Computed values

formula, space group, system, theory, result, observed
chromium vanadate, "Cmmm, orthorhombic", Cmmm starting structure, HSE06, computed energy band gap 0.00 eV, CrVO4 (phase II): band gap 2.6 eV
BaSrTiO₄, "C2/m, monoclinic", -, r2SCAN, ε∞ (r2SCAN) 3.57, -
CaNH, R3m, -, "r2SCAN, of the electrons alone, at long wavelengths", refraction index 2.106; optical anisotropy Δn 0.131, -
wurtzite germanium carbide, -, -, PET-OMAD-S+D3(BJ) (machine-learned potential), mean atomic volume 11.7 A^3/atom, -
W₂Mo, "P3̄m1, trigonal", -, PBEsol, computed energy band gap 0.00 eV, -
cubic perovskite PbMoO3, Pm-3m, -, r2SCAN, "fraction of incident solar radiation absorbed by a flat surface 60 %; T_vis (daylight, 200 nm thick film) 0.0 %", -
H-phase Ti₂CS, -, under an applied pressure of 5 GPa, PBEsol, bulk resistivity at room temperature 13.4 micro-ohm cm, "Ti2CS (MAX phase, P63/mmc) at ambient pressure: resistivity 52 μΩ cm (300 K, residual resistivity ratio 2.3)"
PdTeBr, "C2/m, monoclinic", -, r2SCAN+rVV10, mean atomic volume 29.2 A^3/atom, -